Simulation summary

Task: estimate the r2SCAN+rVV10 result for PdAlGeIrTe2 (space group P2_1/c, no. 14).
Answer: unit-cell volume (24 atoms) 488.6 Å³ and volume per atom 20.36 Å³

Task: estimate the r2SCAN+U result for TlPbUCl6 (space group P-31c, no. 163).
Answer: unit cell volume 634.9 Å³, number of atoms in the cell 18 and volume per atom 35.27 Å³

Task: estimate the DFT (PBE) result for Y6InGaN8 (space group C2/m).
Answer: cell volume V 444.7 Å³, number of atoms in the cell 32 and volume per atom 13.90 Å³

Q: What does DFT (r2SCAN) give for YCuW2O8 (space group P-1, no. 2)?
A: The volume of the conventional unit cell (Z = 1) is 154.8 Å³.

Task: estimate the HSEsol result for YHSe (space group P63/mmc).
Answer: unit cell volume 96.66 Å³ and number of formula units Z 2

Q: What does SevenNet-l3i5 (machine-learned potential) give for La3CrAl3Ge2 (space group P-62m, no. 189)?
A: The volume of the unit cell is 201.7 Å³, the number of formula units Z is 1 and the volume per atom is 22.41 Å³.

Task: estimate the DFT (r2SCAN) result for Ca3AgRuO6 (space group C2/c, no. 15).
Answer: unit-cell volume 573.8 Å³, number of atoms in the cell 44 and volume per atom 13.04 Å³

Task: estimate the r2SCAN+D4 result for MgAgZn2 (space group Cmmm, no. 65).
Answer: unit cell volume (Z = 2) 129.2 Å³